Pr2O2Te (I4/mmm), O vacancy, in the growth that favours it most by r²SCAN with HSE06 band edges (remark: further charges may be stable) -> defect formation energy ΔH_D,q (q = +2, E_F = E_V) -2.20 eV, defect formation energy ΔH_D,q (q = +1, E_F = E_V) -1.46 eV, defect formation energy ΔH_D,q (q = 0, E_F = E_V) 0.26 eV